Calculated properties

r2SCAN+U predicts that PuScO$_4$ (R-3m) has a site moments (Pu) of 2.86 μB.

r²SCAN predicts that CoRu5Al6 (Immm) has a shear modulus of 112 GPa, a Young's modulus of 283 GPa, a Poisson ratio of 0.27, a density of 7.72 g/cm³, a hydrostatic bulk modulus of 203 GPa and a universal anisotropy index of 0.23.

r2SCAN+rVV10 with HSE06 band edges predicts that Li on Mg's site in MgAl2S4 (R-3m) (in the growth that favours it most) has a formation energy with Fermi level at valence band top (charge 0) of 1.46 eV and a formation energy with Fermi level at valence band top (charge -1) of 2.23 eV.

r²SCAN gives GaCu$_2$Pd$_4$Sr (R-3m) a quadrupole coupling size (Cu) of 10.7 MHz, a highest NQR line (Cu) of 5.37 MHz, a field gradient Vzz (Ga) of -2.25 ×10²¹ V/m², a field gradient's asymmetry (Ga) of 0.00, a quadrupole coupling size (Ga) of 9.31 MHz and a highest NQR line (Ga) of 4.66 MHz.

r²SCAN predicts that Ga$_3$Sr (P6$_3$/mmc) has a unscreened plasma energy of free electrons of 5.09 eV, a least unscreened plasma energy over polarisations of 3.68 eV, a lowest plasmon of 12.23 eV, a plasmonic quality −ε1/ε2 at 633 nm of 0.17 and a sunlight absorbed by an opaque piece of 38 %.

PBEsol gives Nb5Cu (P2/m) a density of states within about 0.4 eV of the Fermi level of 1.000 states/eV per atom, a shear modulus (Hill average) of 51.70 GPa, a Young's modulus (Hill average) of 141.6 GPa, a Poisson's ratio (Hill average) of 0.369, a longitudinal speed of sound in a polycrystal of 5.319 km/s and a transverse speed of sound in a polycrystal of 2.422 km/s.

r2SCAN+rVV10 gives Zr$_3$Te$_4$S$_2$ (P3m1) a volume of 28.2 Å³ per atom.

r2SCAN+rVV10 gives CsRbTiSe2S (C2/m) an energy above hull of 32 meV/atom, a cohesive energy of 4.02 eV/atom and a density of 3.66 g/cm³.

r²SCAN gives Ga$_4$SrO$_7$ (C2/c) a hole mass (along c) of 0.97 m_e.

r2SCAN+rVV10 gives NbHTeS (R3m) an energy above hull of 4 meV/atom, a cohesive energy of 4.45 eV/atom, a density of 6.03 g/cm³ and a formation energy with spin-orbit coupling of -0.771 eV/atom.

r²SCAN gives PbCuAsO4 (P-1) an electron Frohlich coupling of 2.87, an electron polaron binding of 102 meV, an electron polaron mass of 1.5 m_e, a hole Frohlich coupling of 8.00 and a mean longitudinal polar phonon of 34 meV.

r2SCAN+rVV10 predicts that Bi$_4$SrBa (Pm) has an elastic constant (C11) of 54.3 GPa, an elastic constant (C12) of 27.1 GPa, an elastic constant (C13) of 19.6 GPa, an elastic constant (C22) of 62.0 GPa, an elastic constant (C23) of 22.7 GPa and an elastic constant (C33) of 43.7 GPa.

r²SCAN gives In$_3$Pd$_2$Rh (P4/mmm) a magnetisation of 0.015 T and a spin polarisation at Fermi level of 9 %.

PET-OMat-S (machine-learned potential) gives Al$_4$P$_2$AsSb (R3m) a volume of 23.6 Å³ per atom.

r2SCAN+rVV10 predicts that WO$_2$F$_2$ (Pmc2$_1$) (remark: elastically unstable) has an elastic constant (C11) of 14.8 GPa, an elastic constant (C12) of 1.9 GPa, an elastic constant (C13) of 2.2 GPa, an elastic constant (C22) of 124 GPa, an elastic constant (C23) of 59.0 GPa and an elastic constant (C33) of 119 GPa.

r²SCAN gives SnIn$_2$La$_5$ (I4/mcm) a shear modulus of 20.8 GPa, a Young's modulus of 53.6 GPa, a Poisson ratio of 0.29, a density of 6.53 g/cm³, a hydrostatic bulk modulus of 39.7 GPa and a universal anisotropy index of 1.6.